{"formula": "orthorhombic Na3Li5MnO6", "sg": "Cmc2_1", "xc": "r2SCAN meta-GGA", "remark": "another spin order may be lower", "net moment per formula unit [μB]": 3.0}
{"formula": "laihunite (Fe3Si2O8)", "xc": "r2SCAN+U", "net moment per formula unit [μB]": 0.00}
{"formula": "monoclinic La2RuVO6", "sg": "P2_1/c", "xc": "r2SCAN+U", "remark": "the magnetic order is undecided", "net moment per formula unit [μB]": 0.00}
{"formula": "orthorhombic Fe3Ni4Hg", "sg": "Pmmm", "xc": "GGA-PBE", "remark": "another spin order may be lower", "net moment per formula unit [μB]": 10.36}